DFT results

Al5O8 (P63mc, no. 186) by r²SCAN -> log moment slope with log volume 0.20, hydrostatic bulk modulus 201 GPa